1. Ba3TeSe2 (space group Immm): r²SCAN band gap at 300 K in r2SCAN+rVV10 1.88 eV